Within r2SCAN, Ga4TiO8 (No. 12) is found to have a strongest infrared line of 516 cm-1, a strongest infrared line's intensity of 2167 km/mol, a total infrared intensity of 12289 km/mol and a highest polar longitudinal frequency of 805 cm-1.
Within r²SCAN with HSE06 band edges, Eu on Hf's site in HfO2 (P42/nmc) (remark: further charges may be stable) is found to have a zero phonon line (hole capture at charge -2) of 4.15 eV, a relaxation energy (hole capture at charge -2) of 0.89 eV, a mean phonon energy (hole capture at charge -2) of 63 meV, a lower bound on the Huang Rhys factor (hole capture at charge -2) of 14.1, a classical barrier to nonradiative capture (hole capture at charge -2) of 2.98 eV and an emission peak if radiative (hole capture at charge -2) of 3.26 eV.
Within r2SCAN, SrAg2SiSe2S2 (C2) is found to have a hole mass (along b) of 0.31 m_e, a hole mass (at 14° from c) of 0.35 m_e and a hole mass (at 14° from the normal to the bc plane) of 0.75 m_e.
TaAsO4 (No. 2) was studied in r2SCAN, where its elastic constant (C24) equals -9.4 GPa, its elastic constant (C25) equals -0.7 GPa, its elastic constant (C26) equals 4.2 GPa, its elastic constant (C34) equals 5.1 GPa, its elastic constant (C35) equals 8.3 GPa and its elastic constant (C36) equals 0.4 GPa.
Within r2SCAN, MoNiAu2 (No. 99) is found to have a width of hyperbolic range of 0.00 eV and a mean interband ε2 from 800 to 2500 nm of 57.
The Y–vacancy complex (Y_Sn–Va_Sn) in α-tin(II) oxide was studied in r2SCAN, where its binding energy (positive if they attract) (Y_Sn(+1) + v_Sn(-2) → Y_Sn–v_Sn(-1)) equals 0.70 eV.
Within r2SCAN, Ba2AgP (R-3m) is found to have an electron effective mass of 0.34 electron masses.
Within r2SCAN, Mg4NiAu2 (No. 166) is found to have an interband ε2 (3 eV) of 10 and an interband ε2 (5 eV) of 4.2.
Within r²SCAN with HSE06 band edges, F substituting for O in Ca2BiVO6 (No. 36) (8b (0.15, 0.5, 0.75)) (remark: further charges may be stable) is found to have a transition level above valence band (+1/0) of 2.97 eV and a transition level below conduction band (+1/0) of 1.23 eV.
LaRuGe (I4/mmm) was studied in r2SCAN, where its formation energy equals -0.75 eV per atom.
Within r2SCAN, NiB (I41/amd) is found to have a field gradient Vzz (Ni) of 2.75 ×10²¹ V/m², a field gradient's asymmetry (Ni) of 0.41, a quadrupole coupling size (Ni) of 10.8 MHz, a highest NQR line (Ni) of 5.54 MHz, a field gradient Vzz (B) of 0.65 ×10²¹ V/m² and a field gradient's asymmetry (B) of 0.47.
Within HSE06+SOC, electrons in Mg3In2S6 (R3) is found to have a highest power factor over relaxation time (300 K) of 2.1 ×10¹⁰ W/(m K² s), a highest power factor over relaxation time (600 K) of 5.8 ×10¹⁰ W/(m K² s) and a highest power factor over relaxation time (900 K) of 10 ×10¹⁰ W/(m K² s).